Formula; Space group; Method; Threshold energy for direct absorption of 1 per micrometer [eV]; Computed absorption onset energy minus bandgap [eV]; Threshold energy for direct absorption of 10 per micrometer [eV]; α at 589 nm (direct transitions only) [per μm]; Ideal solar cell efficiency for a 0.5 μm thick absorber with direct absorption only [%]
CsHF3; P21/c; r2SCAN shifted to the HSE06 gap; 4.19; 0.02; 4.19; 0.00; 0.0